Task: estimate the r²SCAN result for Al2 Au1 Zr1 (space group No. 123).
Answer: V/N 17.4 Å3/atom

Q: What does r²SCAN give for ferroelectric LiNbO₃?
A: The crystal density is 4.64 g/cm^3, the E_compound − E_competing phases is -27 meV per atom and the E_coh per atom is 6.10 eV atom⁻¹.
Measurements on it find a density of 4.64 g/cm³ (298 K).

Task: estimate the r²SCAN result for Y2Rh6Si (space group Fm-3m).
Answer: N(EF) 0.80 per eV per atom

Task: estimate the r2SCAN+rVV10 result for CeTeCl (space group Pnma).
Answer: Bader partial charge averaged over Ce sites 1.84 e, Bader partial charge averaged over Te sites -1.06 e and Bader partial charge averaged over Cl sites -0.78 e

Task: estimate the r²SCAN result for Al2 Ca1 O7 Sb2 (space group No. 155) (T/K = 600).
Answer: lattice heat conductivity 2.6 W/(m·K), kL (no isotope scattering) 2.6 W/(m·K), lattice thermal conductivity at a grain size of 100 nm 2.1 W/(m·K), phonon thermal diffusivity Dph 1.0 mm²/s, CV/V 2.49 MJ/(m³ K) and anharmonic linewidth/frequency (heat-capacity-weighted, %) 3.8

Task: estimate the r²SCAN result for As4 Ca3 Co4 (space group No. 217).
Answer: N(EF) 0.34 per eV per atom

Task: estimate the r²SCAN result for Au1 Hf1 Si1 (space group No. 62).
Answer: N(EF) 0.38 per eV per atom

Task: estimate the r²SCAN result for a (011̄) slab of Al1 Co3 Ni1 Si3 (space group No. 1) (NSP calculation).
Answer: surface energy per unit area 2.20 J/m²

Task: estimate the r²SCAN result for Pd13Ge2 (space group P-1).
Answer: E_form -0.22 eV atom⁻¹

Q: What does r2SCAN with HSE06 band edges give for a Mo antisite on the Bi site in alpha-Bi₂Mo₃O₁₂ (4e (0.09, 0.13, 0.42), under optimal growth conditions for forming this defect) (remark: further charges may be stable)?
A: The midgap formation energy is 1.78 eV.

Q: What does r²SCAN give for Ni4 Pt1 Y1 (space group No. 65) (remark: metallic, and in good metals electrons carry most of the heat)?
A: The Pugh ratio (K/G) is 2.16, the longitudinal sound velocity is 5.27 km/s, the speed of sound (transverse waves) is 2.82 km/s, the average sound velocity is 3.15 km/s, the θD is 387 K and the minimum lattice thermal conductivity κ_min is 1.0 W/(m·K).

Task: estimate the HSE06+D3(BJ) result for Pt1 S2 Se2 Zr1 (space group No. 164).
Answer: E_form -1.15 eV atom⁻¹

Q: What does diffusion Monte Carlo on cohesion (with LDA's fixed nodes, against r2SCAN) give for Cl1 Cs3 O1 (space group No. 62)?
A: The DMC correction to the cohesive energy is 0.07 eV atom⁻¹.

Q: What does HSE06+SOC give for holes in the valence band of sphalerite-type CdSe?
A: The maximum power factor per unit relaxation time (PF/τ) for Seebeck magnitudes ≥ 100 μV/K at 600 K is 22 ×10¹⁰ W/(m K² s).

Task: estimate the GGA-PBEsol result for Al3 In1 N5 Sc1 (space group No. 160) (cell parameters taken from InGaAl₃N₅).
Answer: lowest Γ-point phonon frequency excluding acoustic modes (imaginary reported as negative) 53.99 cm^-1, ⟨ε∞⟩ 5.703, isotropically averaged refractive index n(λ → ∞) 2.388 and birefringence (ne − no) -0.042

Task: estimate the LAK result for La1 P2 Sb1 (space group No. 8).
Answer: calculated energy band gap 0.00 eV

Q: What does r2SCAN with HSE06 band edges give for substitutional Be on the B site in B15 Ba1 K7 O30 Y2 (space group No. 155) (9d site (0.75, 0, 0)) (remark: further charges may be stable)?
A: The emission FWHM at 300 K for electron capture in charge state 0 is 1.01 eV.

Q: What does r²SCAN give for Be1 S4 Zn3 (space group No. 121) (T/K = 600)?
A: The median free path of the heat carriers is 100 nm, the median group speed of heat-conducting phonon modes is 3.2 km/s and the median relaxation time τ of the heat carriers is 29 ps.

Q: What does r2SCAN+rVV10 give for C₂₂H₂₄N₄O₄Zn (space group No. 2)?
A: The elastic modulus c11 is 24.4 GPa, the elastic modulus c12 is 14.0 GPa, the elastic modulus c13 is 19.6 GPa, the elastic modulus c22 is 23.8 GPa, the elastic modulus c23 is 16.8 GPa and the elastic modulus c33 is 22.4 GPa.

Q: What does GW (G₀W₀@HSE06) give for W2CrSe4Te2 (space group P3m1) (remark: not the ground state; doubtful: the differences between the cells may be largely numerical noise or rounding)?
A: The calculated energy band gap is 0.83 eV.

Task: estimate the PET-MAD (a learned potential that was trained on r2SCAN), at its own relaxed structure and not DFT's result for Hf3 Si2 (space group No. 127).
Answer: E_form -0.85 eV atom⁻¹

Q: What does r2SCAN+rVV10 with HSE06 band edges give for the Rb₂S(110)/RbLaS₂(101̄4) interface?
A: The valence band offset (film relative to the substrate) is 0.463 eV and the conduction band offset (film relative to the substrate) is -0.00473 eV.

Q: What does r2SCAN+rVV10 give for Ag2 Al1 Ba1 Te4 (space group No. 121)?
A: The real relative permittivity (n² − k²) at 633 nm is 7.2 and the dielectric loss factor ε″ at 633 nm wavelength is 2.5.

Task: estimate the MACE-MPA-0+D3(BJ) (machine-learned potential) result for Cd1 Hg1 Mg4 Se6 (space group No. 1).
Answer: V/N 27.1 Å3/atom

Task: estimate the r2SCAN+U result for Ge1 Hf1 Ni2 O6 (space group No. 146) (T/K = 300).
Answer: frequency below which phonons contribute 50% of κL 64 cm^-1 and frequency below which phonons contribute 90% of κL 126 cm^-1

Q: What does r2SCAN+rVV10 give for KBiSnI6 (space group P312)?
A: The electric field gradient (EFG) Vzz at potassium nuclei is -0.102 ×10²¹ V/m², the K quadrupolar asymmetry parameter ηQ is 0.00, the absolute value of the nuclear quadrupole coupling constant of potassium is 0.149 MHz, the highest nuclear quadrupole resonance frequency of potassium is 0.074 MHz, the electric field gradient (EFG) Vzz at bismuth nuclei is 0.43 ×10²¹ V/m² and the Bi quadrupolar asymmetry parameter ηQ is 0.00.

Task: estimate the r²SCAN result for ScNb5C5 (space group C2/m).
Answer: Fermi-level DOS projected onto Sc 3d orbitals (per eV per Sc atom) 0.14, Fermi-level DOS projected onto Nb 4d orbitals (per eV per Nb atom) 0.54 and Fermi-level DOS projected onto C 2p orbitals (per eV per C atom) 0.14

Task: estimate the r2SCAN+rVV10 result for In5 Li1 Se8 (space group No. 111).
Answer: convex hull distance ΔE_hull 11 meV per atom, E_coh per atom 3.37 eV atom⁻¹ and crystal density 5.14 g/cm^3

Task: estimate the r²SCAN result for Fe6 Ni5 Rh1 (space group No. 65).
Answer: electric field gradient (EFG) Vzz at rhodium nuclei 1.06 ×10²¹ V/m² and Rh quadrupolar asymmetry parameter ηQ 0.45

Q: What does MACE-MPA-0 (machine-learned potential) give for Al5 Ir3 Pt2 (space group No. 123)?
A: The Voigt–Reuss–Hill shear modulus is 85.72 GPa, the Young's modulus E in the Hill approximation is 230.0 GPa, the elastic stiffness constant C11 is 400.7 GPa, the elastic stiffness constant C12 is 130.2 GPa, the elastic stiffness constant C13 is 204.2 GPa and the elastic stiffness constant C33 is 301.0 GPa.

Q: What does r²SCAN give for Sc5 Zn4 Zr1 (space group No. 123)?
A: The dimensionless electron–phonon coupling (EPC) strength λ is 0.51, the percentage of the electron-phonon coupling constant λ from the three lowest branches is 21 %, the superconducting transition temperature is 1.1 K, the superconducting Tc from anisotropic theory is 1.5 K, the McMillan Tc is 1.3 K and the Allen–Dynes Tc is 1.4 K.

Task: estimate the GGA-PBEsol result for Cu1 In1 Mn2 S4 (space group No. 121).
Answer: V/N 20.0 Å3/atom